DFT results

According to r²SCAN+rVV10, In2S5 in C2/c has a monolayer thickness t (top to bottom atomic plane) of 14.60 Å, a relaxation strain of the exfoliated layer of 0.0 %, a repeat distance per layer in the bulk of 16.90 Å and a shortest interlayer contact distance d_min of 3.09 Å.
At the r2SCAN level, MgNiZn in I4mm shows a density of states at the Fermi level of 0.44 per eV per atom.
At the r2SCAN level, La6Au2CO in P21/c (remark: metallic, and in good metals electrons carry most of the heat) shows a bulk/shear modulus ratio of 2.83, a longitudinal wave velocity of 3.58 km s⁻¹, a transverse speed of sound of 1.75 km s⁻¹, an average sound velocity of 1.97 km s⁻¹, a Debye temperature θ_D of 198 K and a κ_L,min of 0.45 W/m-K.
According to r2SCAN, ScMg2Pd3 in Cmmm has an average Bader volume of Sc of 10.4 Å3, an average Bader volume of Mg of 5.7 Å3 and an average Bader volume of Pd of 25.7 Å3.
According to r2SCAN, Mg4Nb2O9 in P-3c1 has a lattice thermal conductivity along the a axis at room temperature from the Boltzmann transport equation with r2SCAN of 7.41 W/m-K, a phonon thermal conductivity along b at room temperature from r²SCAN Boltzmann transport calculations of 7.41 W/m-K, a lattice thermal conductivity κ_L in the c direction at room temperature from the phonon BTE with the r2SCAN functional of 7.77 W/m-K, a phonon MFP at 50% of cumulative κ_L at room temperature from the Boltzmann transport equation with r2SCAN of 48.5 nm, a direction-averaged phonon thermal conductivity of the isotopically pure crystal at room temperature from the Boltzmann transport equation with r2SCAN of 7.60 W/m-K and a 4ph scattering rate Γ_4ph normalised by the total rate for heat-carrying modes at room temperature (BTE with r2SCAN force constants) of 5.7 %.
According to PBEsol, Cd4HgSSe4 in Imm2 has a Θ_D (elastic) of 178.2 K.
At the r²SCAN+rVV10 level, In2GeS in I-42d (temperature: 600 K) shows a 50% thermal conductivity accumulation frequency of 35 1/cm and a 90% thermal conductivity accumulation frequency of 89 1/cm.
At the HSE06 level, a missing zinc atom in wurtz-stannite Ag2ZnSiS4 shows a (2-/-) CTL above the VBM of 0.75 eV and a (2-/-) CTL below the CBM of 1.79 eV.
According to r2SCAN, Zr2Au3Al2 in C2/m has a single-crystal elastic constant C46 of -0.3 GPa.
At the r2SCAN level, Sc2Co3Cu in R-3m shows a bandwidth of hyperbolic dispersion of 0.00 eV and an average interband contribution to Im(ε) in the 800–2500 nm range of 40.
At the r2SCAN level, Ba4Zn6AlTlSn8 in I-42m shows a heat of formation of -0.4 eV/atom.
At the r²SCAN+rVV10 level, TlSe-type TlInTe2 shows a ΔE_hull of 0.0 meV per atom, a cohesive energy of 2.98 eV/atom, a mass density of 7.27 g/cc and an E_form (SOC) of -0.437 eV/atom.
According to r2SCAN, Na3Li2AgCl6 in C2/m has an electric field gradient V_zz at Li of 0.014 ×10²¹ V/m², a Li quadrupolar asymmetry parameter η_Q of 0.27, an absolute value of eQV_zz/h at the lithium nucleus of 0.014 MHz, a position of the highest-frequency peak in the lithium NQR spectrum of 0.007 MHz, an electric field gradient V_zz at Ag of 1.82 ×10²¹ V/m² and an Ag quadrupolar asymmetry parameter η_Q of 0.21.
At the r²SCAN+rVV10 level, GeNCl in Pca21 (nonmagnetic calculation) shows a V/N of 19 Å^3/atom.
At the r2SCAN level, NdMn6Sn6 in Immm shows a total spin moment without the 4f contribution (with SOC) of 2.25 μB per formula unit.
According to rVV10, a sheet of Li2PdBr6 in P-31m (1 layer) has an energy of cleavage of 0.2 J/m^2.
At the r2SCAN level, Ir4Ni in R-3m ((0001) in-plane biaxial strain of -2%) shows an out-of-plane strain normal to (0001) of 1.194 %.
At the r²SCAN+rVV10 level, C8H4KNO2 in P21/c shows a ΔE_hull of 187 meV per atom, a cohesive energy of 5.53 eV/atom and a mass density of 1.72 g/cc.
At the r²SCAN+U level, ZnCoF6 in R-3 shows a maximum local spin magnetic moment μ_spin within a sphere of 0.93 μ_B.
At the HSE06 level, Ni2Pt7 in P-31m shows a calculated bandgap energy of 0.0 eV.
According to r2SCAN, Ca2CoRh2Ir2B4 in Fmmm has an average Bader volume of Ca of 12.1 Å3, an average Bader volume of Co of 13.0 Å3, an average Bader volume of Rh of 16.6 Å3, an average Bader volume of Ir of 19.0 Å3 and an average Bader volume of B of 8.7 Å3.
According to r²SCAN+rVV10, the Ba2YGaTe5(010) surface in Cmc21 (outermost layer YTe, subsurface Te) has a surface formation energy of 0.5 J/m^2.
At the r2SCAN level, BaNi3Au2 in P6/mmm shows a Ni–Au nearest-neighbor distance of 2.60 Å and a Ba–Au nearest-neighbor distance of 3.17 Å.
According to rev-vdW-DF2, TaPt2 in I4/mmm (remark: doubtful: it includes the strain energy of another functional's geometry) has a heat of formation of -0.7 eV/atom.